tetragonal Ta4Nb4V in I4/mmm, No. 139 by DFT-r2SCAN -> mean Bader charge (Ta) -0.12 e, mean Bader charge (Nb) 0.05 e, mean Bader charge (V) 0.28 e
monoclinic NiRhCu3 in Cc, No. 9 by DFT-r2SCAN -> mean Bader charge (Ni) 0.05 e, mean Bader charge (Rh) -0.28 e, mean Bader charge (Cu) 0.08 e
FeAlO4 in I41md by r²SCAN+U -> mean Bader charge (Fe) 2.02 e, mean Bader charge (Al) 2.60 e, mean Bader charge (O) -1.16 e
C10H10Ag3N3O12S2 in Pc by r²SCAN+rVV10 -> mean Bader charge (Ag) 0.75 e, mean Bader charge (C) 0.34 e, mean Bader charge (O) -1.15 e, mean Bader charge (N) -0.61 e, mean Bader charge (H) 0.32 e, mean Bader charge (S) 3.40 e
tetragonal La2PdZn3Al4 in P-4m2, No. 115 by DFT-r2SCAN -> mean Bader charge (La) 1.45 e, mean Bader charge (Pd) -1.95 e, mean Bader charge (Zn) -1.35 e, mean Bader charge (Al) 0.77 e
rhombohedral Na4Ce3MnSe8 in R-3m, No. 166 by r²SCAN+rVV10 -> mean Bader charge (Na) 0.86 e, mean Bader charge (Ce) 1.84 e, mean Bader charge (Mn) 1.22 e, mean Bader charge (Se) -1.27 e
tetragonal La2Ni4BiSb3 in P-4m2, No. 115 by DFT-r2SCAN -> mean Bader charge (La) 1.53 e, mean Bader charge (Ni) -0.40 e, mean Bader charge (Bi) -0.12 e, mean Bader charge (Sb) -0.45 e
orthorhombic La3Co2Zn9 in Immm, No. 71 by DFT-r2SCAN -> mean Bader charge (La) 1.36 e, mean Bader charge (Co) -0.27 e, mean Bader charge (Zn) -0.39 e
monoclinic La2Pt6Ge in C2/m, No. 12 by DFT-r2SCAN -> mean Bader charge (La) 1.66 e, mean Bader charge (Pt) -0.64 e, mean Bader charge (Ge) 0.54 e
Sr4Fe3O10 in P-1 by r²SCAN+U -> mean Bader charge (Sr) 1.62 e, mean Bader charge (Fe) 1.90 e, mean Bader charge (O) -1.22 e
C26H36N2O12Zn3 in P-1 by r²SCAN+rVV10 -> mean Bader charge (N) -1.36 e, mean Bader charge (H) 0.06 e, mean Bader charge (Zn) 1.38 e, mean Bader charge (C) 0.45 e, mean Bader charge (O) -1.27 e
tetragonal LaPdGeP in P4/nmm, No. 129 by DFT-r2SCAN -> mean Bader charge (La) 1.70 e, mean Bader charge (Pd) -0.50 e, mean Bader charge (Ge) 0.17 e, mean Bader charge (P) -1.37 e
monoclinic RbYTe2O8 in C2/c, No. 15 by DFT-r2SCAN -> mean Bader charge (Rb) 0.87 e, mean Bader charge (Y) 2.33 e, mean Bader charge (Te) 3.42 e, mean Bader charge (O) -1.26 e
tetragonal FrLiAt2 in P4/nmm, No. 129 by r²SCAN+rVV10 -> mean Bader charge (Fr) 0.81 e, mean Bader charge (Li) 0.89 e, mean Bader charge (At) -0.85 e
tetragonal CsNi(CN)2Cl in I4/mmm, No. 139 by DFT-r2SCAN -> mean Bader charge (Cs) 0.90 e, mean Bader charge (Ni) 1.07 e, mean Bader charge (C) 0.85 e, mean Bader charge (N) -1.46 e, mean Bader charge (Cl) -0.73 e
monoclinic Sr3CrSn2O9 in C2/m, No. 12 by r²SCAN+U -> mean Bader charge (Sr) 1.64 e, mean Bader charge (Cr) 2.13 e, mean Bader charge (Sn) 2.61 e, mean Bader charge (O) -1.36 e
orthorhombic Mg5TiPt6 in Immm, No. 71 by DFT-r2SCAN -> mean Bader charge (Mg) 1.62 e, mean Bader charge (Ti) 1.64 e, mean Bader charge (Pt) -1.62 e
rhombohedral La3Ni7Au2 in R-3m, No. 166 by DFT-r2SCAN -> mean Bader charge (La) 1.32 e, mean Bader charge (Ni) -0.36 e, mean Bader charge (Au) -0.70 e
orthorhombic CsBBr3 in Pnnm, No. 58 by r²SCAN+rVV10 -> mean Bader charge (Cs) 0.85 e, mean Bader charge (B) 1.04 e, mean Bader charge (Br) -0.63 e
orthorhombic ScNiAl2 in Cmcm, No. 63 by DFT-r2SCAN -> mean Bader charge (Sc) 1.52 e, mean Bader charge (Ni) -3.32 e, mean Bader charge (Al) 0.90 e
monoclinic Ca3Ag2Zn4 in C2/m, No. 12 by DFT-r2SCAN -> mean Bader charge (Ca) 1.39 e, mean Bader charge (Ag) -0.99 e, mean Bader charge (Zn) -0.55 e
tetragonal DyNi2Ge2 in I4/mmm, No. 139 by DFT-r2SCAN -> mean Bader charge (Dy) 1.65 e, mean Bader charge (Ni) -0.35 e, mean Bader charge (Ge) -0.47 e
monoclinic La6Bi3As2Te in C2/m, No. 12 by r²SCAN+rVV10 -> mean Bader charge (La) 1.58 e, mean Bader charge (Bi) -1.55 e, mean Bader charge (As) -1.76 e, mean Bader charge (Te) -1.35 e
monoclinic CsCeBeSe4 in P21/m, No. 11 by r²SCAN+rVV10 -> mean Bader charge (Cs) 0.80 e, mean Bader charge (Ce) 1.85 e, mean Bader charge (Be) 1.62 e, mean Bader charge (Se) -1.07 e